DFT results

La7Ga3 (P6_3mc, No. 186) was studied in r2SCAN, where its energy above the ground-state hull equals 31 meV/atom, its E_coh per atom equals 4.02 eV per atom, its DOS at the Fermi level equals 0.83 per eV per atom, its unrenormalised electronic heat capacity coefficient equals 19.5 mJ/(mol K²) and its ρ equals 5.98 g/cc.